First-principles data

1. CoCuH6K2 in P-3m1: PBEsol cell volume V (Z = 1) 123.9 Å³
2. Br5ClCs2Pb2 in I4/mmm: MACE-MPA-0+D3(BJ) (machine-learned potential) cell volume V 820.6 Å³, number of formula units Z 2, volume per atom 41.03 Å³
3. AlInZn2 in P4/mmm: PBEsol cell volume V (4 atoms) 69.94 Å³
4. Ba2Se6SnTi in Fm-3m: LDA cell volume V 1055 Å³, number of atoms in the cell 40
5. MgPd2Si in Pnma: r²SCAN cell volume V 250.1 Å³, number of formula units Z 4, volume per atom 15.63 Å³
6. MgS2Zr in P6_3/mmc: PBE cell volume V (Z = 2) 142.7 Å³
7. AlCu2GaO4 in P-3m1: PBEsol cell volume V 83.46 Å³, number of atoms in the cell 8
8. NiPdSb6 in C2/m: r2SCAN+rVV10 cell volume V (32 atoms) 805.4 Å³, volume per atom 25.17 Å³
9. As2Li3Sc in P-3m1: r²SCAN cell volume V (6 atoms) 95.65 Å³
10. ScSbS3 in Pnma: r2SCAN+rVV10 cell volume V 459.4 Å³, number of formula units Z 4, volume per atom 22.97 Å³
11. Al8IrPt4Rh in P2/m: PET-OMat-S (machine-learned potential) cell volume V (14 atoms) 216.2 Å³
12. Al2As5B2In4Sb3 in P1: LDA cell volume V 383.6 Å³, number of formula units Z 1
13. L12 Co3Ti: PET-OMat-S (machine-learned potential) cell volume V 45.64 Å³, number of atoms in the cell 4
14. LiNa2Rh3Sn3Zr3 in Imm2: HISS cell volume V 414.3 Å³, number of atoms in the cell 24
15. CoMnRhSn in Pmmm: HSE06 (remark: doubtful: it relaxed to a cell whose proportions differ from the given one's by over 8%) cell volume V (Z = 1) 60.88 Å³, volume per atom 15.22 Å³
16. MoN2Ru in P6_3/mmc: PBEsol cell volume V 77.64 Å³, number of formula units Z 2
17. CrFeHKO9V2 in P2_1/m: r²SCAN cell volume V (Z = 2) 381.3 Å³
18. CrTiV4 in F-43m: PET-OMat-S (machine-learned potential) cell volume V (24 atoms) 336.2 Å³
19. YRuSi3 in Cmmm: r²SCAN cell volume V (20 atoms) 358.4 Å³
20. Al3GaSeTe3 in Immm: r²SCAN cell volume V (16 atoms) 382.4 Å³
21. AlSc5Zn4 in P4/mmm: WC cell volume V (10 atoms) 181.6 Å³, volume per atom 18.16 Å³
22. BaCaO12Sr2Ti2Zr2 in R3m: MACE-MPA-0 (machine-learned potential) cell volume V (hexagonal axes, 60 atoms) 826.3 Å³
23. Cs3I2Cl3 in P4/mmm: r²SCAN cell volume V (8 atoms) 375.0 Å³
24. BeZnTe2 in Pmc21: PBEsol cell volume V (Z = 2) 198.6 Å³
25. β-Ge3N4 in P63/m: MACE-MPA-0 (machine-learned potential) cell volume V (14 atoms) 177.3 Å³
26. AlSiSbN4 in R3: TM cell volume V (hexagonal axes, 21 atoms) 352.5 Å³
27. CdGdSn in P6_3/mmc: r²SCAN cell volume V (Z = 4) 313.4 Å³, volume per atom 26.12 Å³
28. CaO6PbSn2 in P4/mmm: HSE06 cell volume V 132.4 Å³, number of atoms in the cell 10
29. K3O12Tc4 in P23: r2SCAN+rVV10 cell volume V 796.9 Å³, number of formula units Z 3
30. Al3As6PSb4 in R3m: r²SCAN cell volume V (hexagonal axes, 42 atoms) 1267 Å³
31. CaO3SrY in C2/m: MACE-MPA-0 (machine-learned potential) cell volume V 376.5 Å³, number of atoms in the cell 24, volume per atom 15.69 Å³
32. CRu2 in Pnnm: OFR2 cell volume V (Z = 2) 67.74 Å³